Simulation summary

When the point defect V_{Th} in orthorhombic thallium copper thorium selenide TlCuThSe3 (Cmcm) is calculated with r²SCAN+rVV10 with HSE06 band edges (remark: further charges may be stable), the unpaired electrons (charge +2) is 0.00, the unpaired electrons (charge 0) is 0.00, the unpaired electrons (charge -1) is 3, the unpaired electrons (charge -2) is 2, the unpaired electrons (charge -3) is 1 and the unpaired electrons (charge -4) is 0.00.

We ran r²SCAN with HSE06 band edges on the point defect Ge_{Ca} in tetragonal Ca2Ge7O16 (P-4b2) (remark: further charges may be stable) and found that its unpaired electrons (charge +2) is 0.00, its unpaired electrons (charge +1) is 1 and its unpaired electrons (charge 0) is 0.00.

When the point defect P_{S} in P-Cu2MoS4 is calculated with r²SCAN+rVV10 with HSE06 band edges, the unpaired electrons (charge +1) is 0.00, the unpaired electrons (charge 0) is 1 and the unpaired electrons (charge -1) is 0.00.

When N on Se's site in defect chalcopyrite ZnGa2Se4 (I-4) is calculated with r²SCAN with HSE06 band edges (remark: further charges may be stable), the unpaired electrons (charge 0) is 1 and the unpaired electrons (charge -1) is 0.00.

We ran r²SCAN with HSE06 band edges on the point defect Ag_{Mg} in tetragonal Ag2MgSiS4 (I-4) (remark: further charges may be stable) and found that its unpaired electrons (charge 0) is 1 and its unpaired electrons (charge -1) is 0.00.

When the point defect V_{Sr} in tetragonal SrMoO4 is calculated with r²SCAN with HSE06 band edges (remark: further charges may be stable), the unpaired electrons (charge +4) is 0.00, the unpaired electrons (charge +1) is 1, the unpaired electrons (charge 0) is 0.00, the unpaired electrons (charge -1) is 1 and the unpaired electrons (charge -2) is 0.00.

When the point defect V_{Zr} in orthorhombic Zr3O3N2 (Cmcm) (Wyckoff 4c, x = 0, y = 0.19, z = 0.25) is calculated with r²SCAN with HSE06 band edges, the unpaired electrons (charge +2) is 0.00, the unpaired electrons (charge +1) is 1, the unpaired electrons (charge 0) is 0.00 and the unpaired electrons (charge -4) is 0.00.

We ran r²SCAN+rVV10 with HSE06 band edges on F on Bi's site in BaMgBiF (P4/nmm) (remark: further charges may be stable) and found that its unpaired electrons (charge +2) is 0.00, its unpaired electrons (charge +1) is 1 and its unpaired electrons (charge 0) is 0.00.

When the point defect P_{Si} in wurtz-stannite Cu2MgSiSe4 is calculated with r²SCAN with HSE06 band edges, the unpaired electrons (charge +1) is 0.00, the unpaired electrons (charge 0) is 1 and the unpaired electrons (charge -1) is 0.00.

We ran r²SCAN with HSE06 band edges on the point defect Ce_{Li} in monoclinic Li3BN2 (4e (0.25, 0.52, 0.5)) (remark: further charges may be stable) and found that its unpaired electrons (charge +3) is 0.00, its unpaired electrons (charge +2) is 1, its unpaired electrons (charge +1) is 2, its unpaired electrons (charge 0) is 1 and its unpaired electrons (charge -2) is 1.

We ran r²SCAN+rVV10 with HSE06 band edges on the point defect V_{La} in NaCl-type LaP (remark: further charges may be stable) and found that its unpaired electrons (charge +2) is 1.

We ran r²SCAN with HSE06 band edges on N on O's site in Nb2O2(SO4)3 (Pna21) (site 4a at 0.21 0.47 0.04) (remark: further charges may be stable) and found that its unpaired electrons (charge +3) is 0.00, its unpaired electrons (charge +2) is 1, its unpaired electrons (charge 0) is 1 and its unpaired electrons (charge -1) is 0.00.

We ran r²SCAN+rVV10 with HSE06 band edges on the point defect Co_{Ge} in triclinic ordered GeSe0.875S0.125 (P-1) (2i position, fractional coordinates 0.33, 0.73, 0.63) and found that its unpaired electrons (charge 0) is 3 and its unpaired electrons (charge -1) is 2.

We ran r²SCAN with HSE06 band edges on the point defect K_{Ba} in monoclinic BaMoO3(SeO3) (P21/c) and found that its unpaired electrons (charge +1) is 0.00, its unpaired electrons (charge 0) is 1 and its unpaired electrons (charge -1) is 0.00.

We ran r²SCAN+rVV10 with HSE06 band edges on the point defect Sb_{Se} in trigonal AgScP2Se6 (P-31c) (remark: further charges may be stable) and found that its unpaired electrons (charge +3) is 0.00, its unpaired electrons (charge +1) is 0.00, its unpaired electrons (charge 0) is 1 and its unpaired electrons (charge -1) is 0.00.

We ran r²SCAN with HSE06 band edges on the point defect W_{Ta} in monoclinic strontium gallium tantalum oxide SrGaTaO5 (C2/c) and found that its unpaired electrons (charge +1) is 0.00, its unpaired electrons (charge 0) is 1, its unpaired electrons (charge -1) is 2 and its unpaired electrons (charge -2) is 3.

When the point defect Fe_{Sn} in monoclinic Sn2TeSe6 (C2/m) is calculated with r²SCAN+rVV10 with HSE06 band edges (remark: further charges may be stable), the unpaired electrons (charge 0) is 2 and the unpaired electrons (charge -1) is 1.

When the point defect Ti_{Nb} in triclinic potassium lithium niobium oxide KLi4NbO5 (P-1) is calculated with r²SCAN with HSE06 band edges, the unpaired electrons (charge +2) is 1, the unpaired electrons (charge +1) is 0.00, the unpaired electrons (charge 0) is 1 and the unpaired electrons (charge -1) is 0.00.

When the point defect H_{i} in trigonal K2TeO3 (P-3) is calculated with r²SCAN with HSE06 band edges, the unpaired electrons (charge +1) is 0.00, the unpaired electrons (charge 0) is 1 and the unpaired electrons (charge -1) is 0.00.

We ran r²SCAN with HSE06 band edges on the point defect Cd_{i} in brannerite-type CdV2O6 (C2/m) (remark: further charges may be stable) and found that its unpaired electrons (charge +2) is 0.00, its unpaired electrons (charge +1) is 1 and its unpaired electrons (charge 0) is 2.

When the point defect In_{i} in bixbyite In2O3 is calculated with r²SCAN with HSE06 band edges (remark: further charges may be stable), the unpaired electrons (charge +3) is 0.00 and the unpaired electrons (charge +2) is 1.

We ran r²SCAN with HSE06 band edges on the point defect V_{Sn} in monoclinic Cu2CdSnSe2S2 (C2) (remark: further charges may be stable) and found that its unpaired electrons (charge +2) is 0.00, its unpaired electrons (charge +1) is 1, its unpaired electrons (charge 0) is 0.00 and its unpaired electrons (charge -2) is 0.00.

When the point defect V_{O} in rhombohedral thulium uranium oxide Tm6UO12 (R-3) (Wyck. 18f, x/a = 0.03, y/b = 0.22, z/c = 0.4) is calculated with r²SCAN with HSE06 band edges (remark: further charges may be stable), the unpaired electrons (charge +2) is 0.00 and the unpaired electrons (charge +1) is 1.

When the point defect K_{Ba} in orthorhombic barium silver gold oxide Ba4AgAuO6 (Cmcm) (8e (0.35, 0, 0)) is calculated with r²SCAN with HSE06 band edges (remark: further charges may be stable), the unpaired electrons (charge 0) is 1 and the unpaired electrons (charge -1) is 0.00.